First-principles data

| Compound | Space group | Functional | Remark | Magnetic moment [μB/formula unit] |
|---|---|---|---|---|
| In5MnPt6 | Immm | DFT-LDA | another spin order may be lower | 4.20 |
| triclinic Bi$_8$IrSi$_7$O$_{28}$ | P1 | r2SCAN meta-GGA | - | 0.00 |
| triclinic Cs$_4$AsSe$_4$ | P-1 | r2SCAN+rVV10 | - | 0.00 |
| orthorhombic calcium oxide CaO$_3$ | Aea2 | r2SCAN meta-GGA | - | 0.00 |
| tetragonal manganese beryllium tin antimonide MnBe$_7$Sn$_8$Sb$_{16}$ | I-4 | r2SCAN meta-GGA | - | 0.00 |
| trigonal Zn$_4$SeS$_3$ | P3m1 | r2SCAN+rVV10 | - | 0.00 |
| monoclinic lithium manganese osmium oxide Li$_3$Mn$_2$OsO$_6$ | C2/m | r2SCAN+U | - | 7.00 |
| orthorhombic intermetallic Co$_2$PtNi | Cmmm | DFT (PBEsol) | another spin order may be lower | 4.42 |